Computed values

* Al₄AuBa₂Pd (space group Amm2, orthorhombic): r2SCAN bare conduction-electron plasma energy E_p 3.78 eV, minimum Drude plasma frequency over polarization directions 2.85 eV, lowest plasmon frequency 10.89 eV, −Re(ε)/Im(ε) at a wavelength of 633 nm 0.16, solar-weighted absorptance of an optically thick sample 45 %, visible light transmission (VLT) through a 10 nm film 40 %